Computed values

With r²SCAN+rVV10, we obtain for TaNbS4 (Pm) an exfoliation energy normalised by in-plane area of 22.0 meV/Å^2, an energy cost per atom of exfoliating a layer of 71 meV/atom and a monolayer ionization energy of 6.25 eV.
Calculations on cubic perovskite TlNiF3 with LDA (remark: not the ground state) yield a largest single-site spin moment (m_max) of 1.655 μB.
With a dielectric-dependent hybrid with spin–orbit coupling, we obtain for the La0.5Y0.5Al0.25Sc0.75O3/Ba0.5Sr0.5TiO3 heterojunction (substrate: Sr0.5Pb0.5TiO3(001)) (remark: this method failed a lab check: barrier for electrons) a conduction-band edge of Ba0.5Sr0.5TiO3 above that of La0.5Y0.5Al0.25Sc0.75O3 of -2.84 eV.
Calculations on Rb2Mn(SO4)F3 (P2_1/c) with r²SCAN+U yield a hole mass 8° off the a-axis of 3.2 m0 and a hole effective mass m_h* at 8° from the (001) normal of 24 m0.
With r2SCAN, we obtain for YSe (P6_3/mmc) a daylight transmission at 10 nm thickness of 55 %, a width of the hyperbolic frequency range of 0.00 eV and an absorptive part ε_2 of the interband dielectric function averaged from 800 to 2500 nm of 36.
Calculations on Cs2CaCdBi2 (P-4m2) with HSE06 yield a computed E_gap of 0.77 eV.
Calculations on Sc2NbCu (P4/mmm) with r2SCAN yield a (ρλ)_max (worst transport axis) of 14.3 ×10⁻¹⁶ Ω m².
Calculations on Bi2MoO6 (P4_2/mnm) with r2SCAN yield an abs(C_Q) for Mo of 4.59 MHz and a highest Mo NQR frequency of 1.25 MHz.
Calculations on La2Pt9Al (Cmmm) with r2SCAN yield a C44 of 50.2 GPa, a C55 of 80.4 GPa and a C66 of 59.1 GPa.
With r²SCAN+rVV10, we obtain for TlAuUS3 (Cmcm) a formation energy relative to the convex hull of 19 meV/atom, a crystal binding energy relative to isolated atoms of 4.61 eV atom⁻¹, a mass per unit volume of 8.21 g/cm3 and a ΔH_f (incl. SOC) of -1.014 eV atom⁻¹.
With r2SCAN, we obtain for AgCuO2 (P6_3/mmc) a computed direct band gap of 0.60 eV.
With r2SCAN, we obtain for the (001) surface of HgMoO4 (I41/a) a surface energy σ of 0.42 J/m^2.
Calculations on RbCuTe (P-6m2) with PBEsol yield an elastic stiffness coefficient c13 of 10.57 GPa, an elastic stiffness coefficient c33 of 41.12 GPa, an elastic stiffness coefficient c44 of 13.22 GPa, an isotropic Poisson ratio (VRH) of 0.250, an isotropic aggregate V_P of 3.379 km s⁻¹ and a polycrystalline transverse sound velocity of 1.950 km s⁻¹.
With r²SCAN with spin–orbit coupling, we obtain for BiInS2 (C2/m) (remark: The undoped crystal's own electrons and holes change the coefficient by 10 μV/K or more up to 10²⁰ per cm³ at 300 K, up to 10²⁰ at 600 K and up to 10²⁰ at 900 K, and the second set's often at heavier doping and lower temperature too. Those values hang on the overlap, and on giving electrons and holes the same relaxation time. r2SCAN can close a real gap. HSE06 gives these bands no gap) a S (undoped, highest-σ direction, 300 K) of 38 uV/K, a S (undoped, highest-σ direction, 600 K) of 63 uV/K, a S (undoped, highest-σ direction, 900 K) of 69 uV/K, an intrinsic thermopower along the second most conductive direction at 300 K of -29 uV/K, an intrinsic thermopower along the second most conductive direction at 600 K of -57 uV/K and an intrinsic thermopower along the second most conductive direction at 900 K of -82 uV/K.
Calculations on BaNd2NiO5 (Immm) (T = 300 K) with r²SCAN+U yield a phononic part of the thermal conductivity for heat flow along the crystallographic a axis of 3.0 W/mK, a lattice thermal conductivity along [010] of 1.9 W/mK and a lattice thermal conductivity along the c axis of 1.4 W/mK.
Calculations on a film of Sb(0001) on rock salt-structured KCl(110) with r²SCAN+rVV10 (remark: this method failed a lab check: a work of adhesion's change between two substrates) yield a work of separation of 0.19 J/m^2, a work of adhesion (limited to the metal's work of cohesion) of 0.19 J/m^2 and a contact angle of 112 deg.